{"formula": "YHS", "sg": "P63/mmc", "xc": "r2SCANh", "E_form [eV atom⁻¹]": -1.80}
{"formula": "amorphous silicon boron oxynitride (Si0.69B0.31O1.041N0.536)", "xc": "r2SCAN+rVV10", "remark": "a learned potential made the glass; the cells have voids", "harmonic lattice specific heat CV at 100 K [kJ/(kg K)]": 0.239, "harmonic lattice specific heat CV at 150 K [kJ/(kg K)]": 0.393, "harmonic lattice specific heat CV at 200 K [kJ/(kg K)]": 0.531, "harmonic lattice specific heat CV at 250 K [kJ/(kg K)]": 0.651, "harmonic lattice specific heat CV at 300 K [kJ/(kg K)]": 0.755, "harmonic lattice specific heat CV at 400 K [kJ/(kg K)]": 0.917}
{"formula": "ordered CuInSe1.5S0.5", "sg": "C2", "case": "V_Se center, growth environment most conducive to this defect, lattice site 4c (0.25, 0.24, 0.22)", "xc": "r2SCAN with HSE06 band edges", "formation energy ΔEf with the Fermi level at the center of the bandgap [eV]": 1.23}
{"formula": "ScHo2Na3Te6", "sg": "C2/m", "xc": "HSE06 hybrid DFT", "remark": "4f levels left out", "computed band gap [eV]": 1.65}
{"formula": "Al5PdY", "sg": "P4/mmm", "xc": "GGA-PBEsol", "remark": "without LO-TO splitting", "top zone-centre optical mode [cm^-1]": 335}
{"formula": "In3SnBi", "sg": "C2/m", "xc": "r2SCAN+rVV10", "partial DOS of In 5s states at EF per eV and In atom": 0.092, "partial DOS of In 5p states at EF per eV and In atom": 0.33, "partial DOS of Sn 5s states at EF per eV and Sn atom": 0.078, "partial DOS of Sn 5p states at EF per eV and Sn atom": 0.39, "partial DOS of Bi 6s states at EF per eV and Bi atom": 0.044, "partial DOS of Bi 6p states at EF per eV and Bi atom": 0.43}
{"formula": "PdCo2RbBr8", "sg": "P-1", "xc": "r2SCAN+U+rVV10", "shortest Co–Br bond length [angstrom]": 2.35, "shortest Pd–Br bond length [angstrom]": 2.50, "shortest Rb–Br bond length [angstrom]": 3.66}
{"formula": "(20-21)-oriented Mg2CaAs2 surface", "sg": "P-3m1", "xc": "r2SCAN meta-GGA", "surface energy per unit area [J/m^2]": 0.80}
{"formula": "SrPu(BO3)2", "sg": "R-3", "xc": "r2SCAN+U", "average partial charge on strontium by Bader partitioning [e]": 1.69, "average partial charge on plutonium by Bader partitioning [e]": 2.59, "average partial charge on boron by Bader partitioning [e]": 2.41, "average partial charge on oxygen by Bader partitioning [e]": -1.52}
{"formula": "NbGe5", "sg": "P21/c", "xc": "r2SCAN meta-GGA", "E_form [eV atom⁻¹]": -0.09}
{"formula": "Na2Al2Si3O10·3H2O", "sg": "Cc", "xc": "HSE06 hybrid DFT", "computed minimum direct band gap [eV]": 6.43, "computed Eg^SOC [eV]": 6.43}
{"formula": "Cr3LiCs2F12", "sg": "R-3m", "xc": "HSE06 hybrid DFT", "computed band gap [eV]": 4.84}
{"formula": "NbRbH2Cl8", "sg": "P-1", "xc": "r2SCAN+rVV10", "cell volume per atom [A^3/atom]": 25.8}
{"formula": "Pd3Al", "sg": "Pm-3m", "xc": "r2SCAN meta-GGA", "mean density of states in a window of roughly ±0.2 eV centred on EF [states/eV per atom]": 0.739, "mean carrier speed at the Fermi energy [10⁵ m/s]": 3.716}
{"formula": "NaPrSe2O8", "sg": "P-1", "case": "N_O center, site multiplicity 2, Wyckoff letter i, coordinates 0.27, 0.8, 0.98", "xc": "r2SCAN with HSE06 band edges", "remark": "further charges may be stable", "zero-phonon energy for hole capture at a centre of charge -1 [eV]": 3.71, "E_rel (h⁺ capture at q = -1) [eV]": 2.02, "PL peak position for radiative hole capture by the -1 charge state [eV]": 1.69, "300 K emission peak width (FWHM) for capture of a VBM hole by the -1 charge state [eV]": 0.85}
{"formula": "Rh2CaAs2", "sg": "I4/mmm", "xc": "r2SCAN meta-GGA", "density of states at the Fermi level [per eV per atom]": 0.53}
{"formula": "TaHfRu6", "sg": "P4/mmm", "xc": "GGA-PBEsol", "cell volume per atom [A^3/atom]": 14.6}
{"formula": "Sn2Cs3I2Cl5", "sg": "I4/mmm", "xc": "HSE06 hybrid DFT", "computed band gap [eV]": 1.79}
{"formula": "SnPt14Pd", "sg": "Amm2", "xc": "r2SCAN meta-GGA", "electric field gradient Vzz at Pd [×10²¹ V/m²]": 4.65, "EFG asymmetry parameter η at the Pd site": 0.27, "absolute value of eQV_zz/h at the palladium nucleus [MHz]": 74.2, "highest Pd NQR frequency [MHz]": 22.0, "electric field gradient Vzz at Sn [×10²¹ V/m²]": 0.36}
{"formula": "Rh9MnTi2", "sg": "P4/mmm", "xc": "r2SCAN meta-GGA", "normalized volume derivative of the magnetic moment, (V/M)(dM/dV)": 0.73, "bulk modulus of elasticity [GPa]": 239}
{"formula": "FeAgS2", "sg": "I-42d", "xc": "r2SCAN and HSE06", "largest squared electromechanical coupling factor for thickness-shear vibration [%]": 1.4, "maximum e31,f [C/m²]": 0.20, "largest energy harvesting figure of merit e31,f²/ε [GPa]": 0.41}
{"formula": "NiPdNbTa", "sg": "P4mm", "xc": "OFR2", "mean density of states in a window of roughly ±0.2 eV centred on EF [states/eV per atom]": 0.624, "mean carrier speed at the Fermi energy [10⁵ m/s]": 3.806}
{"formula": "AlH2P3O10", "sg": "P21/c", "xc": "r2SCAN meta-GGA", "bulk modulus B0 [GPa]": 43}
{"formula": "LaNiRhSn2", "sg": "P4/nmm", "xc": "r2SCAN meta-GGA", "mean density of states in a window of roughly ±0.2 eV centred on EF [states/eV per atom]": 0.481}
{"formula": "Cu3PdZr4", "sg": "Pmm2", "xc": "r2SCAN meta-GGA", "partial DOS of Zr 4d states at EF per eV and Zr atom": 1.06, "partial DOS of Pd 4d states at EF per eV and Pd atom": 0.17, "partial DOS of Cu 3d states at EF per eV and Cu atom": 0.12}
{"formula": "CdTe(111)B on a TaBO4(110) substrate", "xc": "r2SCAN+rVV10", "minimum interfacial distance [angstrom]": 2.28}
{"formula": "VTi4CN4", "sg": "I4/mmm", "xc": "r2SCAN meta-GGA", "total magnetic moment per atom [μB per atom]": 0.00}
{"formula": "Sn4CuAg2Ni", "sg": "C2/m", "xc": "r2SCAN meta-GGA", "density [g/cm^3]": 8.310, "mean distance to the closest neighbouring atom [angstrom]": 2.626, "unit-cell edge length a [angstrom]": 12.99, "b [angstrom]": 4.159, "cell length c [angstrom]": 7.229, "β angle of the conventional unit cell [degrees]": 123.7}
{"formula": "ReLiK2O4", "sg": "I-4", "xc": "r2SCAN meta-GGA", "density-of-states mass of conduction electrons [m0]": 8.0, "conduction-band effective DOS at 300 K [cm^-3]": 5.7e+20, "energy of the next conduction band above the lowest one [eV]": 0.22, "effective mass of a hole (m*h) [m0]": 7.0, "valence-band density-of-states effective mass [m0]": 16, "effective density of states in the valence band at 300 K [cm^-3]": 1.6e+21}
{"formula": "La2O4", "sg": "C2/m", "case": "C_O center, site multiplicity 4, Wyckoff letter i, coordinates 0.43, 0, 0.57", "xc": "HSE06 hybrid DFT", "(+/2+) defect level above the top of the valence band [eV]": 1.58, "(+/2+) defect level below the bottom of the conduction band [eV]": 3.70, "(0/+) defect level above the top of the valence band [eV]": 2.55, "(0/+) defect level below the bottom of the conduction band [eV]": 2.72, "(-/0) defect level above the top of the valence band [eV]": 3.64, "(-/0) defect level below the bottom of the conduction band [eV]": 1.64}
{"formula": "In2Au2Pd3", "sg": "R-3m", "case": "Zn_Au center, 1/8 substitution", "xc": "r2SCAN meta-GGA", "mean density of states in a window of roughly ±0.4 eV centred on EF [states/eV per atom]": 0.327}
{"formula": "Li6NBr3", "sg": "Ibca", "case": "interstitial Br", "xc": "HSE06 hybrid DFT", "(0/+) defect level above the top of the valence band [eV]": 1.17, "(0/+) defect level below the bottom of the conduction band [eV]": 2.32, "(-/0) defect level above the top of the valence band [eV]": 1.18, "(-/0) defect level below the bottom of the conduction band [eV]": 2.30}